{"compound": "CaScNi2As2", "space_group": "P63/mmc", "method": "r²SCAN", "volume [Å³/atom]": 17.1}